r2SCAN meta-GGA run on monoclinic cerium diphosphide [Cc] finished: magnetic polarization J = 0.17 T
r2SCAN meta-GGA run on RhPtAl [Pnma] finished: magnetic polarization J = 0.070 T, spin polarization of the density of states at the Fermi level = -3 %
r²SCAN+rVV10 run on rhombohedral Cs3Y3NpSe8 [R-3m] finished: magnetic polarization J = 0.069 T
r²SCAN+U run on monoclinic Ag2NiMnO4 [P2/m] finished: magnetic polarization J = 0.00 T, min(E_non-FM) − EFM = -24 meV per magnetic atom
r²SCAN+U run on monoclinic NaAc2MnO6 [P21/c] finished: magnetic polarization J = 0.18 T, spin polarization of the density of states at the Fermi level = 100 %
r²SCAN+U run on Cr2VO6 [P42/mnm] finished: magnetic polarization J = 0.67 T, spin polarization of the density of states at the Fermi level = 100 %
r2SCAN meta-GGA run on tetragonal Cu2CdMnS4 [I-42m] finished: magnetic polarization J = 0.22 T, spin polarization of the density of states at the Fermi level = 100 %
r2SCAN meta-GGA run on Ra2CaPtO6 [Fm-3m] finished: magnetic polarization J = 0.15 T, spin polarization of the density of states at the Fermi level = -100 %
r²SCAN+U run on tetragonal CaMg30CrO32 [P4/mmm] finished: magnetic polarization J = 0.077 T
r2SCAN meta-GGA run on tetragonal Co3AuAl4 [P4/mmm] finished: magnetic polarization J = 0.29 T, spin polarization of the density of states at the Fermi level = 31 %
r2SCAN meta-GGA run on tetragonal ScZrZnAl [P4mm] finished: magnetic polarization J = 0.012 T, spin polarization of the density of states at the Fermi level = 7 %
r2SCAN meta-GGA run on monoclinic Na3Ce2NpS6 [C2/m] finished: magnetic polarization J = 0.24 T
r²SCAN+rVV10 run on monoclinic C10H16CoN2O4S4 [P21/c] finished: magnetic polarization J = 0.091 T
r2SCAN meta-GGA run on tetragonal TiNiGe2 [P4/nmm] finished: magnetic polarization J = 0.12 T, spin polarization of the density of states at the Fermi level = 17 %
r²SCAN+rVV10 run on C6H8CoO4 [C2/c] finished: magnetic polarization J = 0.21 T
r2SCAN meta-GGA run on orthorhombic La2GaGe [Amm2] finished: magnetic polarization J = 0.11 T, spin polarization of the density of states at the Fermi level = 49 %
r2SCAN meta-GGA run on orthorhombic Mn2AuGe2 [Pmma] finished: magnetic polarization J = 0.45 T, spin polarization of the density of states at the Fermi level = 11 %
r2SCAN meta-GGA run on trigonal RbTlPuF6 [P-31c] finished: magnetic polarization J = 0.25 T
r2SCAN meta-GGA run on CrNi14Zn [P4/mmm] finished: magnetic polarization J = 0.38 T, spin polarization of the density of states at the Fermi level = -67 %
r2SCAN meta-GGA run on Na2Ca3PuS6 [C2/m] finished: magnetic polarization J = 0.17 T
r2SCAN meta-GGA run on TlCu4F7 [Immm] finished: magnetic polarization J = 0.15 T, spin polarization of the density of states at the Fermi level = -100 %
r2SCAN meta-GGA run on tetragonal VMn2Pd9 [P4/mmm] finished: magnetic polarization J = 0.52 T, spin polarization of the density of states at the Fermi level = -40 %
r2SCAN meta-GGA run on NiRh2Pt [I-4m2] finished: magnetic polarization J = 0.36 T, spin polarization of the density of states at the Fermi level = -7 %
r2SCAN meta-GGA run on rhombohedral LaSc5 [R32] finished: magnetic polarization J = 0.092 T, spin polarization of the density of states at the Fermi level = -12 %
r²SCAN+U run on tetragonal Sr3CaMn2FeO10 [I4mm] finished: magnetic polarization J = 0.59 T, spin polarization of the density of states at the Fermi level = 99 %
r2SCAN meta-GGA run on MnPd12Zn3 [P4/mmm] finished: magnetic polarization J = 0.26 T, spin polarization of the density of states at the Fermi level = -18 %
r2SCAN meta-GGA run on orthorhombic ZrTiMn [Imma] finished: magnetic polarization J = 0.21 T, spin polarization of the density of states at the Fermi level = -36 %
r²SCAN+U run on triclinic FrMn(HSO4)(SO4)·2H2O [P1] finished: magnetic polarization J = 0.24 T
r2SCAN meta-GGA run on BaY2Mg9 [R-3m] finished: magnetic polarization J = 0.016 T, spin polarization of the density of states at the Fermi level = 8 %
r2SCAN meta-GGA run on cubic ordered Hf0.5Ti0.5Mn [Fm-3m] finished: magnetic polarization J = 0.64 T, spin polarization of the density of states at the Fermi level = -58 %
r²SCAN+U+rVV10 run on triclinic EuCr2F12 [P-1] finished: magnetic polarization J = 0.59 T, spin polarization of the density of states at the Fermi level = 100 %
r2SCAN meta-GGA run on LiAg2RuF8 [P2/m] finished: magnetic polarization J = 0.20 T, spin polarization of the density of states at the Fermi level = -100 %